Nb6GePt [Pm-3, #200]; HSE06; cell volume: 135.9 Å³; number of formula units Z: 1; volume per atom: 16.99 Å³
RbScS2 [P63/mmc]; r2SCAN+rVV10; conventional cell volume: 191.5 Å³; number of formula units Z: 2
Cs2TeI6 [Fm-3m]; B3LYP; cell volume V (36 atoms): 1904 Å³
Ta-Nb-Co compound TaNbCo4 [P-3m1, #164]; AM05 (remark: doubtful); cell volume: 146.2 Å³; number of formula units Z: 2; volume per atom: 12.18 Å³
Zn2SbPI2 [Pm, #6]; rev-vdW-DF2; cell volume V: 184.4 Å³; number of formula units Z: 1; volume per atom: 30.73 Å³
ZnAlAsS [R3m, #160]; r²SCAN; cell volume V (hexagonal axes, Z = 3): 255.3 Å³; volume per atom: 21.27 Å³
ZrSiO4 [Cmmm]; PBE; cell volume (Z = 2): 126.8 Å³
YNi5Si2 (yttrium nickel silicide) [Immm, #71]; r²SCAN; unit cell volume (Z = 2): 209.6 Å³; volume per atom: 13.10 Å³
La-Y compound La3Y [P63/mmc, #194]; PBE; volume of the unit cell: 292.6 Å³; number of formula units Z: 2
Zn-Pb compound ZnPb3 [P63/mmc, #194]; LDA; volume of the conventional unit cell: 208.6 Å³; number of atoms in the cell: 8
Y3ScO6 (yttrium scandium oxide) [R3, #146]; PBEsol; volume of the conventional unit cell (hexagonal axes): 405.5 Å³; number of atoms in the cell: 30
P9Se4S2 [P-1, #2]; PBEsol; unit cell volume: 309.3 Å³; number of formula units Z: 1
CuPb2As3 [Cc]; HSE06; unit cell volume: 657.3 Å³; number of atoms in the cell: 24; volume per atom: 27.39 Å³
Ti-Nb-W-Al compound TiNbWAl [P4mm, #99]; HSE06; volume of the conventional unit cell (4 atoms): 65.44 Å³
Ca2SeS [P4/mmm, #123]; PBEsol; unit cell volume: 95.10 Å³; number of formula units Z: 1
Ra2GeO4 [I4/mmm]; r2SCAN+D3(BJ); volume of the unit cell: 220.7 Å³; number of atoms in the cell: 14